DFT results

We ran r2SCAN with spin–orbit coupling on p-type carriers in BiAs3S6 (P21/m) (remark: The undoped crystal's own electrons and holes change the coefficient by 10 μV/K or more up to 10¹⁹ per cm³ at 900 K, and the second set's often at heavier doping and lower temperature too. Those values hang on the gap, and on giving electrons and holes the same relaxation time. r2SCAN usually makes a gap too narrow. HSE06 gives these bands a gap of 1.26 eV) and found that its Seebeck coefficient at 900 K (doping 1e+18 per cm³) is 88 μV/K, its Seebeck coefficient at 900 K (doping 1e+19 per cm³) is 479 μV/K, its Seebeck coefficient at 900 K (doping 1e+20 per cm³) is 306 μV/K and its Seebeck coefficient at 900 K (doping 1e+21 per cm³) is 128 μV/K.

We ran r2SCAN shifted to the HSE06 gap on AgPdF4 (P21/c) and found that its refractive index at 589 nm (at 23° from a) is 2.33, its refractive index at 589 nm (along b) is 2.60 and its refractive index at 589 nm (at 31° from c) is 2.63.

When Cs2YNpO6 (R-3m) is calculated with r²SCAN, the calculated least direct gap is 0.70 eV and the calculated band gap with spin-orbit coupling is 0.45 eV.

We ran HSE06 on Na6VBr6Cl2 (Fm-3m) and found that its calculated band gap is 4.3 eV.

When LaCo4Ru (Cmmm) (double counting: fixed, bands: r2scan, kelvin: 600) is calculated with r2SCAN+DMFT at 600 K with a fixed double counting, paramagnetic, the paramagnet's gap by DMFT is 0.0 eV, the paramagnet's largest lasting local moment along one axis by DMFT is 0.66 μB and the largest instantaneous local moment along one axis by DMFT is 1.55 μB.

When GaTeF (Pm) is calculated with r2SCAN+rVV10, the electron mass (along b) is 0.14 m_e, the electron mass (at 8° from [10−1]) is 1.8 m_e and the electron mass (at 5° from [101]) is 2.2 m_e.

When zinc-blende InP (F-43m) is calculated with r2SCANh, the magnetic moment is 0.0 μB per atom.

When Y3Ir7Ga2 (R-3m) is calculated with r²SCAN, the bulk modulus is 207 GPa.